Computed values

Compound; Space group; System; Functional; Result
one-dimensional long-period superstructure PdCu₃; P4/mmm, #123; -; r2SCAN; "bare plasma frequency ω_pl 5.59 eV; rms electron group velocity at E_F 7.50 ×10⁵ m/s; figure of merit ρ_0λ 12.9 ×10⁻¹⁶ Ω m²; minimum unscreened plasma frequency 5.39 eV; plasma frequency along the direction where it is highest 5.69 eV; ρ_0λ along the best axis 12.0 ×10⁻¹⁶ Ω m²"
K2Mg2AsP; P4mm; Mg on K's site, site 1b at 0.5 0.5 0.28; r²SCAN+rVV10 with HSE06 band edges; "zero-phonon line for hole capture in charge state 0 1.51 eV; E_rel (h⁺ capture at q = 0) 0.49 eV; mean phonon energy of the q → q + 1 hole-capture transition with q = 0 20 meV; lower bound on the Huang–Rhys factor S for hole capture in charge state 0 24.1; ΔE_b (classical, nonradiative hole capture, q = 0) 0.53 eV; E_em (radiative h⁺ capture, initial charge 0) 1.02 eV"